DFT results

[DFT-PBEsol] Zr3TiN4 [R-3m, #166], (01-18) surface: surface energy = 1.54 J/m2